First-principles data

Calculations on Cu$_{2}$LuGdO$_{2}$S$_{2}$ (No. 99) with r²SCAN shifted to the HSE06 gap yield an ordinary refractive index at 589 nm of 2.72 and a refractive index along the c axis at 589 nm of 2.58.
Calculations on a (001)-oriented slab of Mn$_{3}$P (≈9 Å thick, Mn → Fe substitution at the outermost Mn sites) with PBEsol (remark: doubtful) yield a workfunction of 4.65 eV.
With r2SCAN, we obtain for Cr$_{2}$Sr$_{3}$O$_{8}$ (No. 166) a shortest Cr–O distance of 1.68 Å and a shortest Sr–O distance of 2.42 Å.
With RPA+ on r²SCAN's orbitals, we obtain for H interstitial migration in silicon (Si) (diamond-cubic, +1 charge state) a migration barrier in all three dimensions of 0.51 eV.
Calculations on CuAgZn2 (P4/mmm) with r2SCAN yield an average Bader volume of Cu of 13.4 Å³, an average Bader volume of Ag of 17.0 Å³ and an average Bader volume of Zn of 12.9 Å³.
With r2SCAN, we obtain for Zn$_{7}$Ag$_{5}$Sr (No. 44) a zz component of the Sr electric-field-gradient tensor in its principal axis system of 2.78 ×10²¹ V/m², a η of the EFG at Sr of 0.26, a magnitude of the Sr quadrupole coupling constant of 20.5 MHz and a highest Sr NQR frequency of 3.40 MHz.
With EAM (force field), we obtain for TiMo4Co (C2/m) a G$_{H}$ of 90.92 GPa, a Young's modulus E in the Hill approximation of 234.9 GPa, a ν$_{H}$ of 0.292, a longitudinal sound velocity v$_{l}$ (polycrystalline) of 5.910 km s⁻¹, a transverse sound velocity v$_{t}$ of the polycrystalline aggregate of 3.205 km s⁻¹ and a Debye temperature from elastic constants of 428.5 K.
Calculations on TiTa2Mo (F-43m) with PET-OMat-S (machine-learned potential) yield an incompressibility of 172 GPa.
With the study of a defect (r²SCAN, against HSE06's band edges), we obtain for $\mathrm{N_{i}}$ in Sn$_{5}$Zn$_{2}$Hg$_{3}$Cu$_{10}$S$_{20}$ (No. 5) an E$_{f}$(defect) at E$_{F}$ = (E$_{V}$ + E$_{C}$)/2 for the most favorable chemical potentials of 3.50 eV and a ΔE$_{f}$ of the interstitial (E$_{F}$ at mid-gap, μ of the pure element) of 2.47 eV.
With ensemble Monte Carlo (on r²SCAN's valleys corrected by HSE06, with an input set by hand), we obtain for Cd2GaAlSb2Te2 (Pm) (bands: hse06, direction: fastest, kelvin: 300, field: 100, length: 50, height: 0.6) (remark: with an input chosen by hand) a maximum electron drift velocity of 1.62 10⁷ cm/s, a field required for 90% of maximum electron velocity of 5.6 kV/cm, an electric field at peak electron drift velocity of 7.8 kV/cm, a (v$_{peak}$ − v$_{d}$(2E_peak))/v$_{peak}$ for electrons of 23 %, an electron drift velocity at 100 kV/cm of 0.55 10⁷ cm/s and an electron ⟨E⟩ at 100 kV/cm of 1.258 eV.
Calculations on In$_{2}$Cu$_{2}$RhNiZr$_{2}$ (No. 115) with r2SCAN yield a zz component of the Zr electric-field-gradient tensor in its principal axis system of -1.52 ×10²¹ V/m², a η of the EFG at Zr of 0.91, a magnitude of the Zr quadrupole coupling constant of 6.48 MHz, a highest Zr NQR frequency of 1.74 MHz, a zz component of the Ni electric-field-gradient tensor in its principal axis system of -0.02 ×10²¹ V/m² and a zz component of the Rh electric-field-gradient tensor in its principal axis system of 0.47 ×10²¹ V/m².
With r2SCAN, we obtain for LaPO4 (P21/c) an elastic modulus c$_{11}$ of 252 GPa, an elastic modulus c$_{12}$ of 74.2 GPa, an elastic modulus c$_{13}$ of 71.1 GPa, an elastic modulus c$_{22}$ of 207 GPa, an elastic modulus c$_{23}$ of 69.6 GPa and an elastic modulus c$_{33}$ of 183 GPa.
Calculations on RhRb$_{2}$F$_{5}$ (No. 123) with HSE06 yield a computed smallest direct gap of 2.76 eV and a computed energy gap including spin-orbit interaction of 2.60 eV.
With HSE06, we obtain for kesterite-type CZGS(112) (3 S (out of 4 S) termination above Cu$_{2}$ZnGe, from the bulk band edges) a surface ionization potential (IP) of 6.38 eV.
Calculations on Sn$_{2}$Ag$_{3}$ (No. 12) with MACE-MPA-0 (machine-learned potential) (remark: doubtful) yield a cell volume per atom of 22.5 Å³/atom.
Calculations on CrNa$_{2}$Cl$_{6}$ (No. 14) with r²SCAN+U yield an effective DOS N$_{v}$ (T = 300 K) of 4.4e+20 cm^-3, a valence-band separation E$_{v1}$ − E$_{v2}$ within the VBM spin channel of 0.00 eV and an absolute VBM↑–VBM↓ separation of 0.13 eV.